Q: What does DFT (PBEsol) give for a neutral Ba vacancy in Ba2RuAlO6 in Fm-3m (30-atom cell, from the pure elements) (remark: not the ground state; doubtful: two programs disagree under PBEsol)?
A: The E_f is 7.30 eV.

Task: estimate the DFT (PBEsol) result for a neutral yttrium antisite on the calcium site in hexagonal CaYNi₂As₂ in P6₃/mmc, #194 (36-atom cell, from the pure elements).
Answer: E_f -0.73 eV

Q: What does PET-OMat-S (machine-learned potential) give for a neutral bismuth vacancy in monoclinic Sc₄BiSe₂ in P2₁/m, #11 (28-atom cell, from the pure elements)?
A: The E_f is 2.60 eV.

Task: estimate the r²SCAN+SOC result for a neutral Hf-on-Mg antisite in MgHfPtZn in F-43m (32-atom cell, from the pure elements) (remark: doubtful: it includes the strain energy of another functional's geometry).
Answer: E_f 0.12 eV

Q: What does DFT (r2SCAN) give for a neutral fluorine vacancy in tetragonal CaPdF₄ in I4/mcm, #140 (F-rich)?
A: The E_f is 4.08 eV.

Task: estimate the PET-OMat-S (machine-learned potential) result for a neutral S-on-Te antisite in Cd4S2SeTe in Amm2 (32-atom cell, from the pure elements).
Answer: E_f -0.51 eV

Q: What does DFT (PBEsol) give for a neutral tellurium antisite on the selenium site (site 1 of 4) in monoclinic Cd₆SSe₄Te in Cm, #8 (36-atom cell, from the pure elements)?
A: The E_f is 0.51 eV.

Q: What does DFT (PBEsol) give for a neutral cerium antisite on the iron site in tetragonal CeFeSi in P4/nmm, #129 (24-atom cell, from the pure elements)?
A: The E_f is 3.37 eV.

Task: estimate the hybrid DFT (HSE06) result for a neutral Ni-on-Cu antisite (site 2 of 4) in Pt2NiCu9 in Cmmm (24-atom cell, from the pure elements) (remark: doubtful: it includes the strain energy of another functional's geometry).
Answer: E_f 0.57 eV

Task: estimate the DFT (r2SCAN) result for a neutral Nb vacancy in Ba4Nb14O23 in Cmmm (site 4j at 0 0.1 0.5, Nb-rich).
Answer: E_f 2.37 eV

Task: estimate the DFT (PBEsol) result for a neutral Al vacancy in Al12Zr35N25 in C2/m (Al-rich).
Answer: E_f 0.91 eV

Q: What does PET-OMat-S (machine-learned potential) give for a neutral magnesium antisite on the lanthanum site in tetragonal Ca₂Mg₃La in P4/mmm, #123 (72-atom cell, from the pure elements)?
A: The E_f is 0.34 eV.